Compound; Functional; Unit cell volume [Å³]; Number of formula units Z
mixed-valence perovskite AuCsCl3; r2SCAN meta-GGA; 611.2; 4